{"formula": "Ca₂SnTe₃", "sg": "Immm", "xc": "r²SCAN+rVV10", "energy above the hull (EAH) [meV/atom]": 27, "cohesion energy [eV/atom]": 3.92, "D_calc [g/cc]": 5.00, "ΔEf with SOC [eV/atom]": -1.340}